First-principles data

| Formula | Symmetry | Case | Theory | Remark | Result | measured |
|---|---|---|---|---|---|---|
| Ba6 S3 Se1 Te2 | C2 | - | r2SCAN meta-GGA | without LO-TO splitting | highest optical phonon frequency at Γ 200 cm⁻¹ | - |
| Ca5Pd2Ag | I4/mcm | - | r2SCAN meta-GGA | - | Im ε_inter at ħω = 0.5 eV 76; Im ε_inter at ħω = 0.75 eV 46; Im ε_inter at ħω = 1 eV 29; Im ε_inter at ħω = 1.25 eV 19; Im ε_inter at ħω = 1.5 eV 18; Im ε_inter at ħω = 2 eV 8.9 | - |
| zinc blende gallium(III) arsenide | - | - | rev-vdW-DF2 | - | modulus of elasticity in shear (isotropic) 41.1 GPa; effective isotropic Young modulus Y 101 GPa; Poisson coefficient ν in the isotropic approximation 0.233; elastic constant C11 101 GPa; elastic constant C12 44.3 GPa; elastic constant C13 44.3 GPa | shear modulus = 46.6 GPa, Young's modulus = 117 GPa, Poisson's ratio = 0.29 (sphalerite), C11 = 117.6 GPa (single crystal), C12 = 53.8 GPa (cubic, single crystal) |
| Ba2 Sb2 Sr1 | P-3m1 | - | r2SCAN+rVV10 | - | hole effective mass in the ab plane 1.2 mₑ; hole effective mass along the c axis 0.17 mₑ | - |
| MnCu2Al Heusler alloy | - | - | HSE06 hybrid DFT | - | lowest zone-centre optic mode frequency (negative when imaginary) 132.4 cm⁻¹ | - |
| La4AlGa3O12 | P-1 | - | rMS-RPBEl | doubtful: it includes the strain energy of another functional's geometry | formation enthalpy -2.70 eV per atom | - |
| As2 O11 Te3 | P-1 | (01-1) surface plane, Te3O8-terminated, with 3 O beneath | r2SCAN+rVV10 | - | out-of-plane displacement of outer oxygen atoms (positive away from the slab centre) 0.02 Å; out-of-plane displacement of outer tellurium atoms (positive away from the slab centre) -0.01 Å | - |
| Cd1 Cu2 Ge1 Se1 Te3 | Cm | - | r2SCAN+rVV10 | - | hole effective mass perpendicular to the bc plane 0.18 mₑ; hole effective mass along the c axis 1.0 mₑ; hole effective mass along b 1.1 mₑ | - |
| Ba1 C4 Mg3 O12 | R32 | nitrogen substitutional on oxygen, site 9e at 0.59 0 0.5, in the growth that favours it most | r2SCAN with HSE06 band edges | - | defect formation energy at the valence band maximum (q = +1) 2.65 eV; defect formation energy at the valence band maximum (q = 0) 2.83 eV; defect formation energy at the valence band maximum (q = -1) 5.43 eV | - |
| La2YFeRu2Si6 | C2 | - | DFT (PBEsol) | - | N(E) within ~0.4 eV of E_F 0.636 states/eV per atom; G_VRH 42.14 GPa; VRH-averaged elastic modulus E 114.1 GPa; highest zone-center phonon frequency of the computed cell 395.1 cm⁻¹; E_mix (ref. La2YFe3Si6 and La2YRu3Si6, both C2/m) -1.846 meV per atom; Voigt-Reuss-Hill Poisson ratio ν_VRH 0.354 | - |
| Sr2Au4SnSb3 | P-4m2 | - | r2SCAN+rVV10 | - | CIELAB lightness L* 76; a* (CIELAB colour) -3; b* (CIELAB color) 3; colour coordinate C* (CIELAB) 4 | - |
| Ag1 Ca2 Pt1 | Fm-3m | - | r2SCAN meta-GGA | - | real dielectric function ε_1(633 nm) -11; imaginary dielectric function ε_2(633 nm) 12 | - |